Calculated properties

r2SCAN + SOC predicts that hole carriers in ordered Mg0.75Zn0.25O (Cm, No. 8) has a Seebeck coefficient at 300 K (doping 1e+18 per cm³) of 732 μV/K, a Seebeck coefficient at 300 K (doping 1e+19 per cm³) of 534 μV/K, a Seebeck coefficient at 300 K (doping 1e+20 per cm³) of 339 μV/K and a Seebeck coefficient at 300 K (doping 1e+21 per cm³) of 155 μV/K.
r2SCAN + SOC gives hole carriers in CaIn2 (P6_3/mmc, No. 194) (remark: The undoped crystal's own electrons and holes change the coefficient by 10 μV/K or more up to 10²⁰ per cm³ at 300 K, up to 10²¹ at 600 K and up to 10²¹ at 900 K, and the second set's often at heavier doping and lower temperature too. Those values, of which some even have their sign reversed, hang on the overlap, and on giving electrons and holes the same relaxation time. r2SCAN can close a real gap. HSE06 gives these bands no gap) a Seebeck coefficient at 300 K (doping 1e+18 per cm³) of -14 μV/K, a Seebeck coefficient at 300 K (doping 1e+19 per cm³) of -14 μV/K, a Seebeck coefficient at 300 K (doping 1e+20 per cm³) of -12 μV/K and a Seebeck coefficient at 300 K (doping 1e+21 per cm³) of 13 μV/K.
r2SCAN + SOC predicts that electrons in Pd3V2S8 (P-3m1) (remark: The undoped crystal's own electrons and holes change the coefficient by 10 μV/K or more up to 10¹⁸ per cm³ at 900 K, and the second set's often at heavier doping and lower temperature too. Those values hang on the gap, and on giving electrons and holes the same relaxation time. r2SCAN usually makes a gap too narrow. HSE06 gives these bands a gap of 1.71 eV) has a Seebeck coefficient at 300 K (doping 1e+18 per cm³) of -556 μV/K, a Seebeck coefficient at 300 K (doping 1e+19 per cm³) of -360 μV/K, a Seebeck coefficient at 300 K (doping 1e+20 per cm³) of -176 μV/K and a Seebeck coefficient at 300 K (doping 1e+21 per cm³) of -44 μV/K.
HSE06 + SOC predicts that electrons in Sr2LaBiO6 (P21/c) has a Seebeck coefficient at 300 K (doping 1e+18 per cm³) of -428 μV/K, a Seebeck coefficient at 300 K (doping 1e+19 per cm³) of -236 μV/K, a Seebeck coefficient at 300 K (doping 1e+20 per cm³) of -101 μV/K and a Seebeck coefficient at 300 K (doping 1e+21 per cm³) of -43 μV/K.
r2SCAN + SOC gives conduction electrons in Sr2Sb (I4/mmm, No. 139) (remark: The undoped crystal's own electrons and holes change the coefficient by 10 μV/K or more up to 10²⁰ per cm³ at 300 K, up to 10²¹ at 600 K and up to 10²¹ at 900 K, and the second set's often at heavier doping and lower temperature too. Those values, of which some even have their sign reversed, hang on the overlap, and on giving electrons and holes the same relaxation time. r2SCAN can close a real gap) a Seebeck coefficient at 300 K (doping 1e+18 per cm³) of 3 μV/K, a Seebeck coefficient at 300 K (doping 1e+19 per cm³) of 2 μV/K, a Seebeck coefficient at 300 K (doping 1e+20 per cm³) of -12 μV/K and a Seebeck coefficient at 300 K (doping 1e+21 per cm³) of -10 μV/K.
HSE06 hybrid DFT gives conduction electrons in NdOBr (P4/nmm, No. 129) a Seebeck coefficient at 300 K (doping 1e+18 per cm³) of -473 μV/K, a Seebeck coefficient at 300 K (doping 1e+19 per cm³) of -282 μV/K, a Seebeck coefficient at 300 K (doping 1e+20 per cm³) of -160 μV/K and a Seebeck coefficient at 300 K (doping 1e+21 per cm³) of -117 μV/K.
HSE06 + SOC predicts that electrons in Ba2GeO4 (P21/c) has a Seebeck coefficient at 300 K (doping 1e+18 per cm³) of -372 μV/K, a Seebeck coefficient at 300 K (doping 1e+19 per cm³) of -185 μV/K and a Seebeck coefficient at 300 K (doping 1e+20 per cm³) of -55 μV/K.
r2SCAN + SOC predicts that hole carriers in ZrSe2 (P6_3mc, No. 186) (remark: The undoped crystal's own electrons and holes change the coefficient by 10 μV/K or more up to 10¹⁸ per cm³ at 600 K and up to 10¹⁹ at 900 K, and the second set's often at heavier doping and lower temperature too. Those values hang on the gap, and on giving electrons and holes the same relaxation time. r2SCAN usually makes a gap too narrow. HSE06 gives these bands a gap of 0.92 eV) has a Seebeck coefficient at 300 K (doping 1e+18 per cm³) of 468 μV/K, a Seebeck coefficient at 300 K (doping 1e+19 per cm³) of 278 μV/K, a Seebeck coefficient at 300 K (doping 1e+20 per cm³) of 124 μV/K and a Seebeck coefficient at 300 K (doping 1e+21 per cm³) of 30 μV/K.
r2SCAN + SOC predicts that hole carriers in ordered Sr0.75Ca0.25O (Cmmm, No. 65) has a Seebeck coefficient at 300 K (doping 1e+18 per cm³) of 687 μV/K, a Seebeck coefficient at 300 K (doping 1e+19 per cm³) of 490 μV/K, a Seebeck coefficient at 300 K (doping 1e+20 per cm³) of 304 μV/K and a Seebeck coefficient at 300 K (doping 1e+21 per cm³) of 159 μV/K.
HSE06 + SOC gives hole carriers in Sr4ZrTi3O12 (Pmmm, No. 47) a Seebeck coefficient at 300 K (doping 1e+18 per cm³) of 699 μV/K, a Seebeck coefficient at 300 K (doping 1e+19 per cm³) of 501 μV/K, a Seebeck coefficient at 300 K (doping 1e+20 per cm³) of 309 μV/K and a Seebeck coefficient at 300 K (doping 1e+21 per cm³) of 139 μV/K.
r2SCAN + SOC predicts that hole carriers in SnP2S6 (R3, No. 146) has a Seebeck coefficient at 300 K (doping 1e+18 per cm³) of 650 μV/K, a Seebeck coefficient at 300 K (doping 1e+19 per cm³) of 452 μV/K, a Seebeck coefficient at 300 K (doping 1e+20 per cm³) of 256 μV/K and a Seebeck coefficient at 300 K (doping 1e+21 per cm³) of 99 μV/K.
HSE06 + SOC predicts that conduction electrons in AgIn(SO4)2 (C2/m, No. 12) has a Seebeck coefficient at 300 K (doping 1e+18 per cm³) of -404 μV/K, a Seebeck coefficient at 300 K (doping 1e+19 per cm³) of -213 μV/K and a Seebeck coefficient at 300 K (doping 1e+20 per cm³) of -69 μV/K.
HSE06 + SOC predicts that hole carriers in Tl2SnAs2S6 (P-3, No. 147) has a Seebeck coefficient at 300 K (doping 1e+18 per cm³) of 655 μV/K, a Seebeck coefficient at 300 K (doping 1e+19 per cm³) of 458 μV/K, a Seebeck coefficient at 300 K (doping 1e+20 per cm³) of 274 μV/K and a Seebeck coefficient at 300 K (doping 1e+21 per cm³) of 122 μV/K.
r2SCAN + SOC predicts that electrons in BaSn2F6 (C2/c) has a Seebeck coefficient at 300 K (doping 1e+18 per cm³) of -647 μV/K, a Seebeck coefficient at 300 K (doping 1e+19 per cm³) of -449 μV/K, a Seebeck coefficient at 300 K (doping 1e+20 per cm³) of -256 μV/K and a Seebeck coefficient at 300 K (doping 1e+21 per cm³) of -85 μV/K.
r2SCAN + SOC gives conduction electrons in MgSiF6 (R-3, No. 148) a Seebeck coefficient at 300 K (doping 1e+18 per cm³) of -420 μV/K, a Seebeck coefficient at 300 K (doping 1e+19 per cm³) of -228 μV/K and a Seebeck coefficient at 300 K (doping 1e+20 per cm³) of -76 μV/K.
HSE06 + SOC gives electrons in BaTe2O6 (Cmcm) a Seebeck coefficient at 300 K (doping 1e+18 per cm³) of -512 μV/K, a Seebeck coefficient at 300 K (doping 1e+19 per cm³) of -316 μV/K, a Seebeck coefficient at 300 K (doping 1e+20 per cm³) of -137 μV/K and a Seebeck coefficient at 300 K (doping 1e+21 per cm³) of -37 μV/K.
HSE06 + SOC gives hole carriers in BN (Fmm2, No. 42) a Seebeck coefficient at 300 K (doping 1e+18 per cm³) of 552 μV/K, a Seebeck coefficient at 300 K (doping 1e+19 per cm³) of 355 μV/K, a Seebeck coefficient at 300 K (doping 1e+20 per cm³) of 171 μV/K and a Seebeck coefficient at 300 K (doping 1e+21 per cm³) of 53 μV/K.
r2SCAN + SOC gives hole carriers in Sn2O3 (R-3, No. 148) a Seebeck coefficient at 300 K (doping 1e+18 per cm³) of 448 μV/K, a Seebeck coefficient at 300 K (doping 1e+19 per cm³) of 254 μV/K, a Seebeck coefficient at 300 K (doping 1e+20 per cm³) of 94 μV/K and a Seebeck coefficient at 300 K (doping 1e+21 per cm³) of 36 μV/K.
HSE06 + SOC gives holes in CaAg2SiTe4 (I-42m) a Seebeck coefficient at 300 K (doping 1e+18 per cm³) of 460 μV/K, a Seebeck coefficient at 300 K (doping 1e+19 per cm³) of 276 μV/K, a Seebeck coefficient at 300 K (doping 1e+20 per cm³) of 133 μV/K and a Seebeck coefficient at 300 K (doping 1e+21 per cm³) of 49 μV/K.
HSE06 + SOC predicts that electrons in ZrSiTe (P4/nmm) has a Seebeck coefficient at 300 K (doping 1e+18 per cm³) of -5 μV/K, a Seebeck coefficient at 300 K (doping 1e+19 per cm³) of -5 μV/K and a Seebeck coefficient at 300 K (doping 1e+20 per cm³) of -5 μV/K.
HSE06 + SOC gives conduction electrons in Ba2CaP2 (P2_1/c, No. 14) a Seebeck coefficient at 300 K (doping 1e+18 per cm³) of -558 μV/K, a Seebeck coefficient at 300 K (doping 1e+19 per cm³) of -360 μV/K, a Seebeck coefficient at 300 K (doping 1e+20 per cm³) of -169 μV/K and a Seebeck coefficient at 300 K (doping 1e+21 per cm³) of -36 μV/K.